Computed values

Compound	Symmetry	System	Functional	Remark	Result	measured
La2Pt3CuSi4	P-4m2	(112) surface, ending in PtSi over La2PtCuSi2	r2SCAN meta-GGA	-	surface energy per unit area 1.32 J m⁻²	-
NaO	P63/mmc	-	DFT (PBEsol)	-	lowest q = 0 optical phonon frequency ν_opt (minus sign if imaginary) 96.57 cm-1; average κL at 300 K 3.275 W/(m·K); phonon thermal conductivity perpendicular to the c-axis at 300 K 3.731 W/(m·K); c-axis lattice thermal conductivity at 300 K 2.363 W/(m·K); average κL at 300 K (isotopically pure) 3.276 W/(m·K)	-
Li2AlBS4	I-4, tetragonal	-	r2SCAN meta-GGA	-	lowest q = 0 optical phonon frequency ν_opt (minus sign if imaginary) 145.9 cm-1	-
ferroelectric orthorhombic ZrO2(210) covered by Ag(111)	-	-	r2SCAN+rVV10	this method failed a lab check: work of separation	work of separation per unit area 0.838 J m⁻²	-
3R-WSe2	-	point defect Ni_W, at the allowed chemical potentials that minimize its formation energy	r2SCAN+rVV10 with HSE06 band edges	-	formation energy at the VBM for charge state -4 7.72 eV	-
Li2UNb3N6	C2/m	-	r2SCAN meta-GGA	-	Fermi-level DOS including spin-orbit effects 0.28 per eV per atom	-
MoNi2	Cmcm, orthorhombic	-	r2SCAN meta-GGA	-	E_form -0.05 eV per atom	-
Na2Te5	C2/m, monoclinic	-	PET-OMAD-S (machine-learned potential)	doubtful: it relaxed to a cell whose proportions differ from the given one's by over 8%	shear modulus (VRH average) 6.51 GPa; VRH-averaged elastic modulus E 17.79 GPa; ν (Hill average) 0.366; vL (polycrystal) 2.476 km s⁻¹; transverse wave speed cT in a polycrystalline solid 1.138 km s⁻¹; Debye temperature from elastic wave velocities 119.9 K	-
corundum-type Ga2O3	-	-	GLLB-SC	-	calculated band gap 4.97 eV	band gap = 5.1 eV (α, corundum)
anti-Ruddlesden-Popper Ca4Sb2O	-	free carriers (electrons)	HSE06 + spin-orbit coupling	-	Seebeck coefficient (1e+18 cm⁻³ doping, 300 K) -341 uV/K; Seebeck coefficient (1e+19 cm⁻³ doping, 300 K) -158 uV/K; Seebeck coefficient (1e+20 cm⁻³ doping, 300 K) -45 uV/K	-
Y4ZnBi	F-43m, cubic	-	r2SCAN meta-GGA	-	Y–Zn nearest-neighbor distance 3.00 Å; Y–Bi nearest-neighbor distance 3.09 Å	-
Cs2RhOCl5	Cmcm, orthorhombic	-	r2SCAN+rVV10 shifted to the HSE06 gap	-	real part of the refractive index for E ∥ a at 589 nm 2.04; index of refraction along b at a wavelength of 589 nm 2.18; index of refraction along c at a wavelength of 589 nm 2.06	-
MnFeGa	I4mm, tetragonal	-	r2SCAN meta-GGA	-	average volume per atom 13.3 Å3/atom	-
Bi2Sn3Te6	R-3m, rhombohedral	-	GW (G₀W₀@r2SCAN)	-	calculated band gap 0.57 eV	-
Zr3TaV8	R3m	-	r2SCAN meta-GGA	-	intraband plasma frequency 2.53 eV; root mean square (RMS) electron velocity on the Fermi surface 1.60 ×10⁵ m/s; resistivity–mean free path product (ρλ) 13.9 ×10⁻¹⁶ Ω m²; minimum plasma frequency 2.05 eV; maximum plasma frequency 2.73 eV; product of resistivity and electron mean free path along the most favourable axis 12.4 ×10⁻¹⁶ Ω m²	-
TaRhZn	P4/nmm	compare: mixture	BEEF-vdW	-	energy of formation ΔEf at the BEEF-vdW level -0.429 eV per atom; BEEF-vdW ensemble spread in E_form 0.025 eV per atom; ensemble uncertainty of the reaction energy for formation from the competing phases 27 meV per atom; ensemble fraction with E < E(competing-phase mixture) 79 %	-
CuIn0.75Ga0.25Se2	I-42d, tetragonal	random mixed crystal	r2SCAN meta-GGA	-	average volume per atom 23.9 Å3/atom	-
TlInNpCl6	P4_2nm, tetragonal	-	r2SCAN+rVV10	-	energy above the convex hull 151 meV per atom; cohesive energy of the solid 3.68 eV per atom; mass per unit volume 4.04 g/cm³; SOC-corrected formation energy -1.675 eV per atom	-
Na2YGaI6	R3, rhombohedral	-	r2SCAN+rVV10	-	energy above the convex hull 54 meV per atom; cohesive energy of the solid 3.10 eV per atom; mass per unit volume 4.19 g/cm³; SOC-corrected formation energy -1.250 eV per atom	-
BaIr2O6	P-31m, trigonal	-	r2SCAN meta-GGA	-	Fermi-level DOS including spin-orbit effects 0.03 per eV per atom	-
K6CdF8	Fm-3m, cubic	-	r2SCAN meta-GGA	-	F_vib including zero-point energy at 50 K 33 meV per atom; F_vib including zero-point energy at 100 K 29 meV per atom; F_vib including zero-point energy at 200 K 11 meV per atom; F_vib including zero-point energy at 298 K -17 meV per atom; F_vib including zero-point energy at 600 K -147 meV per atom; F_vib including zero-point energy at 1000 K -379 meV per atom	-
olivine-type LiScSiO4	-	-	r2SCAN meta-GGA	-	rms atomic displacement of lithium per Cartesian direction at 0 K 0.094 Å; rms atomic displacement of scandium per Cartesian direction at 0 K 0.040 Å; rms atomic displacement of silicon per Cartesian direction at 0 K 0.041 Å; rms atomic displacement of oxygen per Cartesian direction at 0 K 0.055 Å	-
RbB2PO6	Pna2_1, orthorhombic	-	r2SCAN meta-GGA	-	modulus of elasticity in shear 34 GPa; E 74 GPa	-
Sc2IrAuGa4	Amm2, orthorhombic	-	r2SCAN meta-GGA	-	E_form -0.73 eV per atom	-